DFT results

| compound | space group | system | theory | remark | result | expt. |
|---|---|---|---|---|---|---|
| CuAsF5 | C2/c | - | r2SCAN+rVV10 | - | net moment 0.00 μB per atom | - |
| tetragonal AuBi4Pd | I4/mcm | - | r2SCAN+rVV10 | - | states at the Fermi level 0.44 per eV per atom | - |
| rhombohedral O9Sr3W2 | R-3c | n-type carriers | r2SCAN with spin–orbit coupling | The electrons are so heavy that they may hop rather than move in bands, which the calculation assumes | highest power factor over relaxation time (300 K) 9.5 ×10¹⁰ W/(m K² s); highest power factor over relaxation time (600 K) 9.9 ×10¹⁰ W/(m K² s); highest power factor over relaxation time (900 K) 9.9 ×10¹⁰ W/(m K² s) | - |
| vacancy-ordered double perovskite rubidium hexabromostannate(IV) | Fm-3m | structure from r2SCAN with the rVV10 vdW correction | mTASK | - | calculated band gap 2.56 eV | - |
| CsRh2F7 | C2/c | - | r2SCAN shifted to the HSE06 gap | - | onset of direct absorption at 1 per μm 3.25 eV; calculated onset above band gap 0.07 eV; onset of direct absorption at 10 per μm 4.03 eV; direct absorption at 589 nm 0.00 per μm; efficiency of an ideal solar cell 0.5 μm thick by direct absorption 2.4 % | - |
| orthorhombic CuPd2Sn | Pmmn | - | PET-OMat-S (machine-learned potential) | - | energy of formation -0.40 eV per atom | - |
| Ir2Si | Fm-3m | - | DFT (PBEsol) | - | lowest optical phonon at the zone centre (negative if imaginary) 160.2 cm⁻¹; electron-phonon coupling constant λ 0.506; electrons' mean free path at 300 K 7.511 nm | - |
| cubic Na2MoO4 (disodium molybdate) | Fd-3m | - | RPBE | - | energy of formation -1.99 eV per atom | formation enthalpy -364 kcal/mol, or -2.25 eV/atom (298 K) |
| Ca3SbP | Pmmn | - | r2SCAN+rVV10 | - | field gradient Vzz (Sb) -9.72 ×10²¹ V/m²; field gradient's asymmetry (Sb) 0.18; quadrupole coupling size (Sb) 128 MHz; highest NQR line (Sb) 38.0 MHz; field gradient Vzz (P) -1.15 ×10²¹ V/m²; field gradient's asymmetry (P) 0.99 | - |
| monoclinic AlBa2In2 | C2/m | - | r2SCAN meta-GGA | - | unscreened plasma energy of free electrons 2.35 eV; least unscreened plasma energy over polarisations 1.41 eV; lowest plasmon 9.79 eV; sunlight absorbed by an opaque piece 50 %; daylight through a 10 nm film 27 %; width of hyperbolic range 0.00 eV | - |
| monoclinic BaCa2F8V | P2/m | - | r2SCAN+U | - | mean electron mass 0.59 electron masses | - |
| La2Rh3IrSi4 | P-4m2 | - | r2SCAN meta-GGA | - | interband ε2 (3 eV) 13; interband ε2 (5 eV) 8.8 | - |